r2SCAN meta-GGA run on YRu2AsSi (I4mm) finished: e-ph resistivity at 300 K (I ∥ ab) = 19.75 μΩ cm, c-axis ρ_e-ph at 300 K = 9.125 μΩ cm, λ_e-ph = 0.259, electron mean free path at 300 K = 10.80 nm
r2SCAN meta-GGA run on Zr2InC (R3m) finished: e-ph resistivity at 300 K (I ∥ ab) = 10.90 μΩ cm, c-axis ρ_e-ph at 300 K = 90.00 μΩ cm, λ_e-ph = 0.173, electron mean free path at 300 K = 15.79 nm
DFT (PBEsol) run on fcc gold, biaxial ε_∥ = -3%, (111) plane finished: e-ph resistivity at 300 K (I ∥ ab) = 1.964 μΩ cm, c-axis ρ_e-ph at 300 K = 2.534 μΩ cm, λ_e-ph = 0.161, electron mean free path at 300 K = 40.47 nm; vs observed: unstrained Au (Fm-3m): electron–phonon coupling constant 0.13 (femtosecond pump-probe reflectivity); unstrained Au (fcc, Fm-3m): resistivity 2.2 μΩ cm (300 K), resistivity 2.35 μΩ cm (293 K)
DFT (PBEsol) run on RuPd (P4/nmm) finished: e-ph resistivity at 300 K (I ∥ ab) = 7.272 μΩ cm, c-axis ρ_e-ph at 300 K = 16.41 μΩ cm, λ_e-ph = 0.468, electron mean free path at 300 K = 7.524 nm
r2SCAN meta-GGA run on HfZr2TaN4 (P3m1) finished: e-ph resistivity at 300 K (I ∥ ab) = 87.26 μΩ cm, c-axis ρ_e-ph at 300 K = 15.96 μΩ cm, λ_e-ph = 0.573, electron mean free path at 300 K = 4.751 nm